compound; space group; functional; result; lab value
TaSi; P213; PET-OMAD-S (machine-learned potential); "lowest zone-centre optic mode frequency (negative when imaginary) 109.6 cm^-1; average linear CTE at 300 K 6.550 ppm/°C; mode-averaged Grüneisen parameter at T = 300 K 1.539; isobaric heat capacity at 300 K 45.30 J/(mol K); entropy at 298.15 K 57.36 J/(mol K)"; -
In; I4/mmm; r2SCAN; "vibrational entropy at 50 K 17.8 J/(mol K); vibrational entropy at 100 K 32.7 J/(mol K); vibrational entropy at 200 K 49.3 J/(mol K); vibrational entropy at 298 K 59.2 J/(mol K); vibrational entropy at 600 K 76.5 J/(mol K); vibrational entropy at 1000 K 89.3 J/(mol K)"; standard entropy 57.82 J/(mol K) (298.15 K)
MgPd8P2; C2/m; r2SCAN; "energy above the ground-state hull 39 meV atom⁻¹; cohesion energy 4.29 eV per atom; D(EF) 0.32 per eV per atom; unenhanced Sommerfeld coefficient γ 8.4 mJ/(mol K²); calculated density 9.42 g/cm³"; -
Ba-Pd-Pt-Bi compound Ba₂PdPtBi₄; Amm2; r²SCAN+rVV10; "energy above the ground-state hull 2 meV atom⁻¹; cohesion energy 3.91 eV per atom; D(EF) 0.34 per eV per atom; unenhanced Sommerfeld coefficient γ 6.40 mJ/(mol K²); calculated density 9.60 g/cm³; E_form (SOC) -0.724 eV per atom"; -
gamma-HTi; P4₂/mmc; r2SCAN; "constant-volume heat capacity at 50 K 4.2 J/(mol K); constant-volume heat capacity at 100 K 13.4 J/(mol K); constant-volume heat capacity at 200 K 21.0 J/(mol K); constant-volume heat capacity at 298 K 24.6 J/(mol K); constant-volume heat capacity at 600 K 35.6 J/(mol K); constant-volume heat capacity at 1000 K 43.2 J/(mol K)"; -
bismuth palladium oxide (BiPd₃O₆); Cmmm; r²SCAN, harmonic; "upper-to-lower edge frequency ratio of the lowest phonon band gap (r2SCAN, 1 if no gap) 1; r2SCAN ZPE 60.9 meV atom⁻¹; vibrational entropy S_vib at 298 K (r2SCAN) 212 J/(mol K)"; -
strontium indium oxide (Sr₃InO); C2/m; r²SCAN+rVV10; "energy above the ground-state hull 127 meV atom⁻¹; cohesion energy 3.63 eV per atom; D(EF) 0.32 per eV per atom; unenhanced Sommerfeld coefficient γ 3.80 mJ/(mol K²); calculated density 4.05 g/cm³"; -
calcium indium nitride (Ca₇InN₄); Pbam; r2SCAN; "energy above the ground-state hull 9 meV atom⁻¹; cohesion energy 3.92 eV per atom; D(EF) 0.11 per eV per atom; unenhanced Sommerfeld coefficient γ 3.1 mJ/(mol K²); calculated density 2.99 g/cm³"; -